Crystal	Space group	Functional	Cell volume V [Å³]	Number of atoms in the cell	Volume per atom [Å³]
orthorhombic ZrC2O6	C222, #21	MACE-MPA-0 (machine-learned potential)	227.4	18	12.63